{"compound": "CsScCl3", "space_group": "Pm-3m", "method": "SCAN", "unit cell volume [Å³]": 134.8, "number of atoms in the cell": 5}
{"compound": "BeSiN2", "space_group": "Pmc21", "method": "r2SCAN meta-GGA", "unit cell volume (Z = 2) [Å³]": 66.40}
{"compound": "ZrTiSe2Te2", "space_group": "Pm", "method": "PBE+D3(BJ)", "unit cell volume (6 atoms) [Å³]": 148.4}
{"compound": "Li2MgFe2Ti5N10", "space_group": "Cm", "method": "r2SCAN meta-GGA", "unit cell volume [Å³]": 377.6, "number of atoms in the cell": 40}
{"compound": "Ag16In8Al8PoSe31", "space_group": "P1", "method": "HSEsol", "unit cell volume (64 atoms) [Å³]": 1648, "volume per atom [Å³]": 25.75}
{"compound": "Si2GeSn", "space_group": "Cm", "method": "DFT-LDA", "unit cell volume [Å³]": 151.0, "number of formula units Z": 2, "volume per atom [Å³]": 18.87}
{"compound": "HfZrNi2Sn2", "space_group": "R3m", "method": "PET-OMat-S (machine-learned potential)", "unit cell volume (hexagonal axes) [Å³]": 343.6, "number of formula units Z": 3, "volume per atom [Å³]": 19.09}
{"compound": "Sr4MgLa", "space_group": "Amm2", "method": "DFT (PBEsol)", "unit cell volume (Z = 2) [Å³]": 509.6, "volume per atom [Å³]": 42.46}
{"compound": "In2Ga2TeS3", "space_group": "Fmm2", "method": "MACE-MPA-0 (machine-learned potential)", "unit cell volume [Å³]": 872.4, "number of atoms in the cell": 32}
{"compound": "Al3P2As", "space_group": "P3m1", "method": "DFT (PBE)", "unit cell volume [Å³]": 131.7, "number of atoms in the cell": 6}
{"compound": "B1 potassium hydride", "method": "DFT (PBE)", "unit cell volume [Å³]": 185.0, "number of formula units Z": 4}
{"compound": "GaAlP2", "space_group": "R3m", "method": "r2SCAN meta-GGA", "unit cell volume (hexagonal axes, 12 atoms) [Å³]": 245.0, "volume per atom [Å³]": 20.42}
{"compound": "B3 magnesium sulfide", "method": "AM05", "unit cell volume (8 atoms) [Å³]": 181.9}
{"compound": "RuB2 (ruthenium diboride)", "space_group": "Fddd", "method": "DFT (PBE)", "unit cell volume (Z = 8) [Å³]": 215.3}
{"compound": "Ga7AlAs7Sb", "space_group": "R3m", "method": "DFT (PBEsol)", "unit cell volume (hexagonal axes, 48 atoms) [Å³]": 1123, "volume per atom [Å³]": 23.41}
{"compound": "CaScAu", "space_group": "P-62m", "method": "PET-OMat-S (machine-learned potential)", "remark": "doubtful: it relaxed to a cell whose proportions differ from the given one's by over 8%", "unit cell volume (9 atoms) [Å³]": 226.5}
{"compound": "Sc2Pt3Pd3", "space_group": "Pmmm", "method": "LAK", "unit cell volume (8 atoms) [Å³]": 132.9}
{"compound": "V6PtGa", "space_group": "Pm-3", "method": "r2SCAN meta-GGA", "unit cell volume [Å³]": 109.3, "number of atoms in the cell": 8}
{"compound": "RhSnTe", "space_group": "P21/c", "method": "DFT (PBEsol)", "unit cell volume [Å³]": 264.1, "number of atoms in the cell": 12, "volume per atom [Å³]": 22.01}
{"compound": "pyrochlore bismuth platinate", "method": "r2SCANh", "unit cell volume [Å³]": 1119, "number of atoms in the cell": 88, "volume per atom [Å³]": 12.72}
{"compound": "CaIrF6", "space_group": "R-3", "method": "r2SCAN meta-GGA", "unit cell volume (hexagonal axes, Z = 3) [Å³]": 358.8}
{"compound": "ScMg17Ge9", "space_group": "I-4m2", "method": "r2SCAN meta-GGA", "unit cell volume (54 atoms) [Å³]": 1165, "volume per atom [Å³]": 21.58}
{"compound": "Nb5C6", "space_group": "P63/mcm", "method": "DFT (PBE)", "unit cell volume (22 atoms) [Å³]": 263.4, "volume per atom [Å³]": 11.97}
{"compound": "Hf5Pb2", "space_group": "Cmcm", "method": "r2SCAN+rVV10", "unit cell volume [Å³]": 636.4, "number of atoms in the cell": 28}